{"formula": "RbSrBr2Cl", "sg": "Cmcm", "xc": "r²SCAN+rVV10", "electron effective mass [m_e]": 0.42}
{"formula": "La2SeF4", "sg": "R-3m", "xc": "r²SCAN", "electron effective mass [m_e]": 5.00}
{"formula": "Y2SiO5", "sg": "Pnma", "xc": "r²SCAN", "electron effective mass [m_e]": 0.77}
{"formula": "C16H28N2O5", "sg": "P1", "xc": "r²SCAN+rVV10", "electron effective mass [m_e]": 13.00}
{"formula": "C14H14N2Na2O5", "sg": "Pc", "xc": "r²SCAN+rVV10", "electron effective mass [m_e]": 6.90}
{"formula": "Al2MgTeSe3", "sg": "P1", "xc": "r²SCAN+rVV10", "electron effective mass [m_e]": 0.39}
{"formula": "HgZnMgO3", "sg": "P2/m", "xc": "GGA-PBEsol", "electron effective mass [m_e]": 0.32}
{"formula": "TlAgB2F8", "sg": "R-3", "xc": "r²SCAN", "electron effective mass [m_e]": 0.79}
{"formula": "SrZnIrO5", "sg": "C2/c", "xc": "r²SCAN", "electron effective mass [m_e]": 1.80}
{"formula": "Ba2CdF6", "sg": "I4/mmm", "xc": "r²SCAN", "electron effective mass [m_e]": 0.57}
{"formula": "Tl3Bi3Se2STe3", "sg": "Cm", "xc": "GGA-PBEsol", "remark": "doubtful: the gap is so narrow that the bands may be inverted", "electron effective mass [m_e]": 0.09}
{"formula": "SrCaAuAs", "sg": "F-43m", "xc": "r²SCAN+rVV10", "electron effective mass [m_e]": 0.16}
{"formula": "Ca3TeS2", "sg": "Immm", "xc": "r²SCAN+rVV10", "electron effective mass [m_e]": 0.42}
{"formula": "V4Ca6BaO17", "sg": "R-3m", "xc": "r²SCAN", "electron effective mass [m_e]": 38.00}
{"formula": "NiPt(NH3)4(C2O4)2·4H2O", "sg": "I222", "xc": "r²SCAN+U+rVV10", "electron effective mass [m_e]": 23.00}
{"formula": "NO2", "sg": "P-1", "case": "at 4.5 GPa", "xc": "DFT-LDA", "electron effective mass [m_e]": 1.94}
{"formula": "Li3LuI6", "sg": "C2", "xc": "r²SCAN+rVV10", "electron effective mass [m_e]": 1.00}
{"formula": "C7H8N4Te", "sg": "P21", "xc": "EV93", "remark": "doubtful", "electron effective mass [m_e]": 5.44}
{"formula": "C9H7N7", "sg": "Pc", "xc": "r²SCAN+rVV10", "electron effective mass [m_e]": 2.80}
{"formula": "sodium trimetaphosphate (NaPO3)", "xc": "r²SCAN", "electron effective mass [m_e]": 0.54}
{"formula": "SeF", "sg": "P1", "xc": "r²SCAN+rVV10", "electron effective mass [m_e]": 2.20}
{"formula": "BiAcRb2Se4", "sg": "P2/m", "xc": "r²SCAN+rVV10", "electron effective mass [m_e]": 0.37}
{"formula": "BiSr4SbO", "sg": "Cmcm", "xc": "r²SCAN+rVV10", "electron effective mass [m_e]": 0.26}
{"formula": "Zn4SiGeO8", "sg": "I-4", "xc": "GGA-PBEsol", "electron effective mass [m_e]": 0.29}